When CdTeO3 (space group Pbca) (temperature: 300) is calculated with r²SCAN+rVV10, the lattice thermal conductivity along c at 300 K by the Boltzmann equation in r2SCAN is 1.39 W/(m K).
We ran r²SCAN on ZrOS (space group No. 198) (temperature: 300) and found that its lattice thermal conductivity along c at 300 K by the Boltzmann equation in r2SCAN is 9.27 W/(m K).